* A15 Zr<sub>3</sub>Sn: r2SCAN occupation n_4d per Zr atom 3.1, normalized first moment of the occupied Zr 4d projected density of states about E<sub>F</sub> -1.51 eV, occupation n_5s per Sn atom 1.3, normalized first moment of the occupied Sn 5s projected density of states about E<sub>F</sub> -8.11 eV, occupation n_5p per Sn atom 3.1, normalized first moment of the occupied Sn 5p projected density of states about E<sub>F</sub> -2.94 eV
* CdCoO2 in P4/mmm: HSE06 largest on-site spin moment 2.754 Bohr magnetons
* In<sub>7</sub>Bi in I4/mmm: r2SCAN density of states at the Fermi energy including spin-orbit interaction 0.43 per eV per atom
* cubic LaMg(100)/TiO<sub>2</sub>(112) [I4<sub>1</sub>/amd]: r2SCAN+rVV10 (remark: this method failed a lab check: work of separation) separation work 2.20 J m⁻²
* MgCd<sub>3</sub>Te<sub>4</sub> in P-43m, missing tellurium atom: r2SCAN+rVV10 with HSE06 band edges (remark: further charges may be stable) ZPL energy for hole capture by the +1 charge state 1.46 eV, average phonon energy for hole capture in charge state +1 8 meV, crossing-point barrier for nonradiative multiphonon hole capture by the center in charge state +1 0.03 eV
* YRh contact to GaSb(110): r2SCAN interface energy -0.34 J m⁻²
* α-aluminium oxide in R-3c, chlorine replacing oxygen adjacent to hydrogen at an interstitial site: HSE06 (2+/0) charge transition level above the VBM 5.21 eV, (2+/0) charge transition level below the CBM 2.90 eV
* Cd<sub>2</sub>Zn<sub>3</sub>S<sub>2</sub>Te<sub>3</sub> in R3m: Stillinger-Weber (force field) lowest optical phonon frequency at Γ (imaginary shown as negative) 36.53 cm^-1
* cubic TiW(110) [bcc (110)]/cubic ZnS(110): r2SCAN+rVV10 shortest interfacial contact distance 2.41 Å, interface dipole potential step ΔV 0.46 eV
* NaKAuAs in Ama2: HSEsol+SOC lowest optical phonon frequency at Γ (imaginary shown as negative) 51.78 cm^-1
* Mn<sub>3</sub>NiPt<sub>12</sub> in P4/mmm: r2SCAN saturation magnetization 0.76 T, electron spin polarisation at ε<sub>F</sub> 6 %
* Pd<sub>3</sub>S<sub>2</sub>(10-11) in R32, 13.1 Å thick layer: r2SCAN+SOC (remark: doubtful: it includes the strain energy of another functional's geometry) surface energy 0.6 J m⁻²
* apatite Ca<sub>5</sub>P<sub>3</sub>O<sub>12</sub>F(0001)/rhombohedral MoS<sub>2</sub>(0001) interface: r2SCAN+rVV10 with HSE06 band edges hole barrier from Ca<sub>5</sub>P<sub>3</sub>O<sub>12</sub>F into MoS<sub>2</sub> -1.53 eV, electron barrier from MoS<sub>2</sub> into Ca<sub>5</sub>P<sub>3</sub>O<sub>12</sub>F 4.60 eV
* Y<sub>4</sub>Ti<sub>3</sub>GeO<sub>14</sub> in R-3m: r2SCAN root-mean-square displacement of Y along one axis at 298 K 0.095 Å, root-mean-square displacement of Ti along one axis at 298 K 0.077 Å, root-mean-square displacement of Ge along one axis at 298 K 0.055 Å, root-mean-square displacement of O along one axis at 298 K 0.073 Å
* Ba2Cu(BO3)2 in C2/m: r2SCAN+U net magnetization 0.0 μB/atom
* Rb<sub>2</sub>SiS<sub>4</sub> in C2/m: r2SCAN+rVV10 E_above_hull 0.0 meV per atom, cohesive energy (E<sub>coh</sub>) 3.83 eV per atom, mass per unit volume 2.77 g cm⁻³
* FrFeF<sub>6</sub> in R-3m: r2SCAN+U shifted to the HSE06 gap ordinary-ray index of refraction at a wavelength of 589 nm 1.76, c-axis refractive index at 589 nm 1.75
* InAlAs<sub>2</sub> in R3m, arsenic-on-aluminum antisite defect, at the chemical potential limit most favorable to the defect: r2SCAN+rVV10 with HSE06 band edges formation energy E<sub>f</sub> of the defect with charge +2 for a Fermi level at the top of the valence band 0.83 eV, formation energy E<sub>f</sub> of the defect with charge +1 for a Fermi level at the top of the valence band 0.91 eV, formation energy E<sub>f</sub> of the defect with charge 0 for a Fermi level at the top of the valence band 1.40 eV, formation energy E<sub>f</sub> of the defect with charge -1 for a Fermi level at the top of the valence band 3.04 eV, formation energy E<sub>f</sub> of the defect with charge -2 for a Fermi level at the top of the valence band 4.62 eV
* Sr2BiSbO6 in C2/m: MACE-MPA-0 (machine-learned potential) heat of formation -2.2 eV per atom
* Mn<sub>3</sub>Pd<sub>4</sub>Sn in I4/mmm: r2SCAN V/N 16 Å³ per atom
* CaLaIrZn in Amm2, -2.25% uniaxial deformation along [001]: HSEsol+SOC V/N 24 Å³ per atom
* Zn<sub>4</sub>SSe<sub>3</sub> in Amm2, -0.5% uniaxial deformation along [010]: PBEsol harmonic average of the effective mass of holes over crystal directions 0.248 m_0, strain energy E<sub>s</sub> 0.175 meV per atom, uniaxial stress (tension positive) -0.414 GPa
* NaCl-type ThSe(100)/cubic C(111): r2SCAN+rVV10 shortest interfacial contact distance 2.35 Å
* RbVOF3 in Pbam: r2SCAN+U elastic constant C<sub>11</sub> 45.3 GPa, elastic constant C<sub>12</sub> 23.2 GPa, elastic constant C<sub>13</sub> 21.2 GPa, elastic constant C<sub>22</sub> 40.4 GPa, elastic constant C<sub>23</sub> 18.0 GPa, elastic constant C<sub>33</sub> 141 GPa
* barium magnesium tin antimonide (BaMgSnSb₂) in Cmc2₁: r2SCAN+rVV10 F<sub>vib</sub> including zero-point energy at 50 K 19 meV per atom, F<sub>vib</sub> including zero-point energy at 100 K 11 meV per atom, F<sub>vib</sub> including zero-point energy at 200 K -18 meV per atom, F<sub>vib</sub> including zero-point energy at 298 K -59 meV per atom, F<sub>vib</sub> including zero-point energy at 600 K -229 meV per atom, F<sub>vib</sub> including zero-point energy at 1000 K -514 meV per atom
* amorphous Ga67In18Zn9Al6 oxide: r2SCAN+rVV10 (remark: a learned potential made the glass) average Born effective charge of Al 2.84 e, average Born effective charge of Ga 2.94 e, average Born effective charge of In 3.24 e, average Born effective charge of O -2.00 e, average Born effective charge of Zn 2.11 e
* Au<sub>3</sub>Sn<sub>2</sub>Ge<sub>2</sub> in C2/m: r2SCAN elastic constant C<sub>11</sub> 100 GPa, elastic constant C<sub>12</sub> 42.7 GPa, elastic constant C<sub>13</sub> 52.6 GPa, elastic constant C<sub>22</sub> 117 GPa, elastic constant C<sub>23</sub> 84.2 GPa, elastic constant C<sub>33</sub> 105 GPa
* Ca5Zn2In in I4/mcm, (101) surface, ending in half a plane of Ca over Ca and Zn: r2SCAN tensile surface stress τ averaged over in-plane directions 0.4 N/m
* Ge in P43212: r2SCAN lowest photon energy hν with α ≥ 10 μm⁻¹ 1.343 eV, reflectance at 589 nm 59.37 %, n at 589 nm 6.150, extinction coefficient κ (λ = 589 nm) 3.070, n at 193 nm 0.955, extinction coefficient κ (λ = 193 nm) 2.539 [measured: Ge (amorphous): refractive index 4 (long-wavelength limit)]
* beryllium sulphide in P6<sub>3</sub>mc: r2SCAN highest lattice vibrational frequency 673 cm^-1, frequency of the uppermost LO branch as q → 0 673 cm^-1, first moment of the normalized phonon density of states 405 cm^-1, Debye temp. (from avg. phonon frequency) 778 K, widest phononic band gap 125 cm^-1, ZPVE 75.4 meV per atom
* Ti<sub>3</sub>VC<sub>2</sub>Sb<sub>2</sub> in P3m1: r2SCAN bulk modulus K 153 GPa
* calcium hexafluoroplatinate(IV) in R-3, T/K = 300: r2SCAN a-axis phonon thermal conductivity κ<sub>ph</sub> 1.6 W m⁻¹ K⁻¹, phonon thermal conductivity along b 1.6 W m⁻¹ K⁻¹, c-axis phonon thermal conductivity k<sub>ph</sub> 2.3 W m⁻¹ K⁻¹